| crystal | symmetry | method | result |
|---|---|---|---|
| C$_4$Nb$_3$Zr | R$\bar{3}$m | SevenNet-l3i5 (machine-learned potential) | unit-cell volume (hexagonal axes) 283.8 Å³; number of formula units Z 3 |
| Ba$_3$O$_4$Sr | Cmmm | DFT (LDA) | unit-cell volume 305.6 Å³; number of atoms in the cell 16; volume per atom 19.10 Å³ |
| Cd$_3$S$_5$SeZn$_3$ | P3m1 | Stillinger-Weber (force field) | unit-cell volume (12 atoms) 272.2 Å³ |
| AlSb | - | rev-vdW-DF2 | unit-cell volume (8 atoms) 238.8 Å³ |
| Ca$_3$GaO | Pm$\bar{3}$m | vdW-DF3-opt1 | unit-cell volume 105.1 Å³; number of atoms in the cell 5; volume per atom 21.02 Å³ |
| AlSiTe$_3$ | C2/m | DFT (LDA) | unit-cell volume 560.7 Å³; number of atoms in the cell 20; volume per atom 28.04 Å³ |
| AlBa$_3$O | Pm$\bar{3}$m | hybrid DFT (HSE06) | unit-cell volume 163.5 Å³; number of atoms in the cell 5; volume per atom 32.70 Å³ |
| Ge2Si5C | Pmm2 | PET-OMat-S (machine-learned potential) | unit-cell volume (8 atoms) 146.3 Å³ |